Computed values

1. MgNiP2O7 in No. 2: r2SCAN+U electron density of states mass 23 m_e, effective density of conduction states at 300 K 2.8e+21 per cm³, distance to the next conduction band of its spin 0.05 eV, hole mass 12 m_e, hole density of states mass 12 m_e, effective density of valence states at 300 K 9.9e+20 per cm³
2. gallium(II) oxide in No. 92: DFT-r2SCAN electron density of states mass 2.2 m_e, effective density of conduction states at 300 K 8.2e+19 per cm³, distance to the next conduction band 0.00 eV, hole mass 7.8 m_e, hole density of states mass 17 m_e, effective density of valence states at 300 K 1.7e+21 per cm³
3. Tl2Ag2PuSe4 in C2/m: r2SCAN+rVV10 electron density of states mass 6.8 m_e, effective density of conduction states at 300 K 4.4e+20 per cm³, distance to the next conduction band of its spin 0.03 eV, hole mass 1.3 m_e, hole density of states mass 1.9 m_e, effective density of valence states at 300 K 6.6e+19 per cm³
4. Fr2AmO2F4 in C2/m: DFT-r2SCAN electron density of states mass 16 m_e, effective density of conduction states at 300 K 1.7e+21 per cm³, distance to the next conduction band of its spin 0.39 eV, distance to the conduction bottom of the other spin 0.91 eV, hole mass 35 m_e, hole density of states mass 14 m_e